Compound & Space group & Theory & Result \\
\hline
IrAl4Ge & I4_1/amd, No. 141 & r2SCAN & states at Fermi level with spin-orbit coupling 0.27 per eV per atom \\
PtAuSb & C2/m, No. 12 & r2SCAN & states at Fermi level with spin-orbit coupling 0.39 per eV per atom \\
SrAg5Sn2 & Immm, No. 71 & r2SCAN & states at Fermi level with spin-orbit coupling 0.38 per eV per atom \\
Pa2BeSi3 & Pmm2, No. 25 & r2SCAN & states at Fermi level with spin-orbit coupling 0.85 per eV per atom \\
Tl4MnSc3Se8 & R-3m, No. 166 & r2SCAN+rVV10 & states at Fermi level with spin-orbit coupling 0.19 per eV per atom \\
Ca2NiIr4P3 & P-4m2, No. 115 & r2SCAN & states at Fermi level with spin-orbit coupling 0.51 per eV per atom; cohesive energy with spin-orbit coupling 5.25 eV/atom \\
Ni3IrGe4 & Pm, No. 6 & r2SCAN & states at Fermi level with spin-orbit coupling 0.28 per eV per atom \\
FeNiSb4 & P2/m & r2SCAN & states at Fermi level with spin-orbit coupling 0.23 per eV per atom \\
Zr3Rh2IrZn3 & P-62m, No. 189 & r2SCAN & states at Fermi level with spin-orbit coupling 0.68 per eV per atom; cohesive energy with spin-orbit coupling 4.89 eV/atom \\
Zr18Co5Sn4 & Pm, No. 6 & r2SCAN & states at Fermi level with spin-orbit coupling 0.97 per eV per atom \\
Hf6C5 & C2/m, No. 12 & r2SCAN & states at Fermi level with spin-orbit coupling 0.21 per eV per atom; cohesive energy with spin-orbit coupling 7.79 eV/atom \\
Pt5Ge2 & C2/c, No. 15 & r2SCAN & states at Fermi level with spin-orbit coupling 0.40 per eV per atom \\
AgIn5Sn & C2/c, No. 15 & r2SCAN & states at Fermi level with spin-orbit coupling 0.40 per eV per atom \\
RhAuAl2 & Cm, No. 8 & r2SCAN & states at Fermi level with spin-orbit coupling 0.29 per eV per atom \\
RbIBr3 & Pmmn, No. 59 & r2SCAN+rVV10 & states at Fermi level with spin-orbit coupling 0.10 per eV per atom \\
Mg2PdAu8 & C2/m, No. 12 & r2SCAN & states at Fermi level with spin-orbit coupling 0.27 per eV per atom \\